DFT results

Aurivillius-phase Bi2O9W2 [Pbcn, #60], tin substitutional on bismuth
functional: r2SCAN with HSE06 band edges
free-to-bound emission linewidth at room temperature (hole capture in charge state -1): 0.63 eV

orthorhombic MgN2Si [Pna21, #33], iron substitutional on magnesium
functional: r2SCAN with HSE06 band edges
free-to-bound emission linewidth at room temperature (electron capture in charge state +1): 0.57 eV

monoclinic ZrO2 [P21/c], interstitial Mg
functional: r2SCAN with HSE06 band edges
remark: further charges may be stable
free-to-bound emission linewidth at room temperature (hole capture in charge state +1): 0.61 eV

CuO6Y3 [P-1, #2], carbon substitutional on oxygen, Wyckoff site 2i, x = 0.15, y = 0.29, z = 0.39
functional: r2SCAN with HSE06 band edges
remark: further charges may be stable
free-to-bound emission linewidth at room temperature (hole capture in charge state +1): 0.48 eV

8H-CSi [P63mc, #186], carbon-site vacancy, 2b site (1/3, 2/3, 0.22)
functional: r2SCAN with HSE06 band edges
free-to-bound emission linewidth at room temperature (hole capture in charge state +1): 0.49 eV

alpha-SrCN2 [Pnma], Sr vacancy
functional: r2SCAN with HSE06 band edges
remark: further charges may be stable
free-to-bound emission linewidth at room temperature (electron capture in charge state -1): 0.57 eV

BaCu2O2 [I41/amd, #141], fluorine substitutional on oxygen
functional: r2SCAN with HSE06 band edges
free-to-bound emission linewidth at room temperature (hole capture in charge state 0): 0.46 eV

ordered Sr0.5Ca0.5P [P-62m, #189], silicon substitutional on phosphorus, reduced coordinates (0, 0, 0.19), position 2e
functional: r2SCAN+rVV10 with HSE06 band edges
free-to-bound emission linewidth at room temperature (hole capture in charge state -1): 0.27 eV

pyrochlore Hf2La2O7, magnesium substitutional on lanthanum
functional: r2SCAN with HSE06 band edges
free-to-bound emission linewidth at room temperature (electron capture in charge state 0): 0.68 eV

Li5AlO4 [Pbca], Al on Li's site, site 8c at 0.1 0.14 0.13
functional: r2SCAN with HSE06 band edges
remark: further charges may be stable
free-to-bound emission linewidth at room temperature (hole capture in charge state +1): 0.93 eV

Pt2Se3Tl [P-3m1, #164], bromine substitutional on selenium
functional: r2SCAN with HSE06 band edges
remark: further charges may be stable
free-to-bound emission linewidth at room temperature (hole capture in charge state 0): 0.25 eV

La2O6PdZn [P21/c, #14], vanadium substitutional on zinc
functional: r2SCAN with HSE06 band edges
remark: further charges may be stable
free-to-bound emission linewidth at room temperature (hole capture in charge state +2): 0.41 eV

C-type O3Sc2, interstitial ruthenium
functional: r2SCAN with HSE06 band edges
remark: further charges may be stable
free-to-bound emission linewidth at room temperature (hole capture in charge state +1): 0.76 eV

cubic Y2O3 [Ia-3], Ge on Y's site, site 8a at 0 0 0
functional: r2SCAN with HSE06 band edges
free-to-bound emission linewidth at room temperature (hole capture in charge state -1): 0.69 eV

ordered Mg0.5Hg0.25Zn0.25Se [I-42m, #121], lithium substitutional on mercury
functional: r2SCAN+rVV10 with HSE06 band edges
remark: further charges may be stable
free-to-bound emission linewidth at room temperature (electron capture in charge state 0): 0.44 eV

Ti2O(PO4)2 [P-1], Si on Ti's site, site 2i at 0.14 0.38 0.31
functional: r2SCAN with HSE06 band edges
free-to-bound emission linewidth at room temperature (electron capture in charge state +1): 0.79 eV

CsGaSe3 [P21/c, #14], arsenic substitutional on selenium, reduced coordinates (0.05, 0.68, 0.86), position 4e
functional: r2SCAN+rVV10 with HSE06 band edges
free-to-bound emission linewidth at room temperature (electron capture in charge state 0): 0.56 eV

MgO6Ta2 [P42/mnm, #136], interstitial magnesium
functional: r2SCAN with HSE06 band edges
remark: further charges may be stable
free-to-bound emission linewidth at room temperature (hole capture in charge state +1): 0.72 eV

CaGeO3 perovskite [Pnma], Ca on Ge's site
functional: r2SCAN with HSE06 band edges
remark: further charges may be stable
free-to-bound emission linewidth at room temperature (electron capture in charge state -1): 0.78 eV

MoSSe [P-3m1, #164], fluorine substitutional on selenium
functional: r2SCAN+rVV10 with HSE06 band edges
free-to-bound emission linewidth at room temperature (electron capture in charge state +1): 0.31 eV

TaON [C2/m], C on O's site, site 4i at 0.36 0 0.79
functional: r2SCAN with HSE06 band edges
remark: further charges may be stable
free-to-bound emission linewidth at room temperature (hole capture in charge state -2): 0.54 eV

NASICON-type O12P3RbSn2, nickel substitutional on tin, multiplicity 6, Wyckoff letter c, fractional position 0, 0, 0.15
functional: r2SCAN with HSE06 band edges
remark: further charges may be stable
free-to-bound emission linewidth at room temperature (hole capture in charge state -2): 0.65 eV

hexagonal Br3CdCs, barium substitutional on cesium
functional: r2SCAN+rVV10 with HSE06 band edges
free-to-bound emission linewidth at room temperature (hole capture in charge state 0): 0.65 eV